PBEsol run on tetragonal GeS₂ in #122 finished: elastic constant C44 = 25.65 GPa, Poisson's ratio (Hill average) = 0.231, longitudinal speed of sound in a polycrystal = 3.541 km/s, transverse speed of sound in a polycrystal = 2.096 km/s, elastic Debye temperature = 241.8 K; vs expt.: GeS2 (amorphous): Debye temperature 170 K (low-temperature limit)